TeSe (P63/mmc) by RPA@r²SCAN (remark: doubtful: it includes the strain energy of another functional's geometry) => energy relative to the P1 structure 256.3 meV/atom